First-principles data

With GGA-PBEsol, we obtain for Li3Ti3Ir3Sn2Si (Imm2) a speed of sound (shear waves, polycrystal) of 2.925 km s⁻¹ and a Θ_D (elastic) of 398.3 K.